{"formula": "rubidium terbium yttrium oxide Rb2TbYO4", "sg": "P-3m1, #164", "case": "Mg_{Tb}, in the growth that favours it most", "xc": "r2SCAN with HSE06 band edges", "formation energy with Fermi level at valence band top (charge +1) [eV]": 1.29, "formation energy with Fermi level at valence band top (charge 0) [eV]": 1.79, "formation energy with Fermi level at valence band top (charge -1) [eV]": 3.10}
{"formula": "ordered Cd0.5Zn0.5Se", "sg": "Cm, #8", "case": "Se_{Zn}, site 2a at 0.75 0 0.24, in the growth that favours it most", "xc": "r2SCAN+rVV10 with HSE06 band edges", "remark": "further charges may be stable", "formation energy with Fermi level at valence band top (charge +2) [eV]": 1.14, "formation energy with Fermi level at valence band top (charge +1) [eV]": 1.21, "formation energy with Fermi level at valence band top (charge 0) [eV]": 1.74, "formation energy with Fermi level at valence band top (charge -1) [eV]": 3.29, "formation energy with Fermi level at valence band top (charge -2) [eV]": 4.78}
{"formula": "ferroelectric orthorhombic ZrO2", "case": "Vac_{Zr}, in the growth that favours it most", "xc": "r2SCAN with HSE06 band edges", "remark": "further charges may be stable", "formation energy with Fermi level at valence band top (charge +2) [eV]": 5.06, "formation energy with Fermi level at valence band top (charge +1) [eV]": 5.34, "formation energy with Fermi level at valence band top (charge 0) [eV]": 6.72, "formation energy with Fermi level at valence band top (charge -1) [eV]": 8.09, "formation energy with Fermi level at valence band top (charge -2) [eV]": 9.85, "formation energy with Fermi level at valence band top (charge -4) [eV]": 13.50}
{"formula": "SnCdCu2Te3S", "sg": "Cm, #8", "case": "Sb_{Sn}, in the growth that favours it most", "xc": "r2SCAN+rVV10 with HSE06 band edges", "formation energy with Fermi level at valence band top (charge +1) [eV]": 0.40, "formation energy with Fermi level at valence band top (charge 0) [eV]": 0.79, "formation energy with Fermi level at valence band top (charge -1) [eV]": 1.56}
{"formula": "CaGa2O4", "sg": "Pna21", "case": "interstitial Ga, in the growth that favours it most", "xc": "r2SCAN with HSE06 band edges", "formation energy with Fermi level at valence band top (charge +3) [eV]": -7.13, "formation energy with Fermi level at valence band top (charge +1) [eV]": -0.45, "formation energy with Fermi level at valence band top (charge 0) [eV]": 4.38}
{"formula": "cesium thulium zinc selenide CsTmZnSe3", "sg": "Cmcm, #63", "case": "Vac_{Tm}, in the growth that favours it most", "xc": "r2SCAN+rVV10 with HSE06 band edges", "remark": "further charges may be stable", "formation energy with Fermi level at valence band top (charge -3) [eV]": 5.71}
{"formula": "magnesium zinc selenide MgZn2Se3", "sg": "Cc, #9", "case": "H_{i}, in the growth that favours it most", "xc": "r2SCAN with HSE06 band edges", "formation energy with Fermi level at valence band top (charge +1) [eV]": 0.61, "formation energy with Fermi level at valence band top (charge -1) [eV]": 3.81}
{"formula": "SnHgAg2Te2S2", "sg": "C2, #5", "case": "Vac_{Hg}, in the growth that favours it most", "xc": "r2SCAN+rVV10 with HSE06 band edges", "formation energy with Fermi level at valence band top (charge 0) [eV]": 0.96, "formation energy with Fermi level at valence band top (charge -1) [eV]": 1.70, "formation energy with Fermi level at valence band top (charge -2) [eV]": 2.01}